| Formula | Space group | System | Functional | Remark | Result |
|---|---|---|---|---|---|
| Pb<sub>2</sub>AgSrCl<sub>8</sub> | P2/m | - | r2SCAN+rVV10 | - | silver 4d occupation number per atom 9.6; occupied Ag 4d band centre relative to E<sub>F</sub> -2.74 eV; lead 6s occupation number per atom 1.9; occupied Pb 6s band centre relative to E<sub>F</sub> -6.16 eV; lead 6p occupation number per atom 1.3; chlorine 3p occupation number per atom 5.5 |
| ZnMn<sub>2</sub>V(110) slab | P4/mmm | 6.2 Å film | r2SCAN | doubtful | density of states N(E) averaged over approximately E<sub>F</sub> ± 0.2 eV 0.604 states/eV per atom; spin polarization around the Fermi energy -20.55 %; max. atomic spin moment m<sub>s</sub> 3.826 μB |
| SnAu<sub>2</sub>Ag<sub>9</sub> | P4/mmm | - | r2SCAN | - | Ag 4d contribution to N(E<sub>F</sub>) in states per eV per Ag atom 0.045; Au 5d contribution to N(E<sub>F</sub>) in states per eV per Au atom 0.065; Sn 5s contribution to N(E<sub>F</sub>) in states per eV per Sn atom 0.089; Sn 5p contribution to N(E<sub>F</sub>) in states per eV per Sn atom 0.67 |
| Am<sub>8</sub>Sb<sub>3</sub>O<sub>8</sub> | C2/m | - | r2SCAN | - | atomic volume 20.3 A^3/atom |
| cubic ZrPbO<sub>3</sub> | - | - | HSE06 | - | ΔE<sub>f</sub> -2.54 eV per atom |
| Sn<sub>5</sub>In<sub>2</sub> | R-3m | - | r2SCAN | - | unscreened plasma energy of the conduction electrons 9.24 eV; lowest bare plasma energy over all polarisations 8.66 eV; lowest plasmon frequency 12.72 eV; localized surface plasmon resonance quality factor −ε<sub>1</sub>/ε<sub>2</sub> at 633 nm 1.5; solar-weighted absorptance of an optically thick sample 11 %; luminous transmittance T<sub>lum</sub> for a 10 nm thin film 10 % |
| MgV6O15 | Cm | (201) surface, ending in MgO over O | r2SCAN | - | workfunction 4.72 eV |
| UCaI<sub>6</sub> | C2/c | - | r2SCAN+rVV10 | - | convex hull distance ΔE<sub>hull</sub> 0.0 meV atom⁻¹; cohesive energy per atom 3.48 eV per atom; mass per unit volume 4.95 g/cm^3; ΔE<sub>f</sub> with SOC -1.350 eV per atom |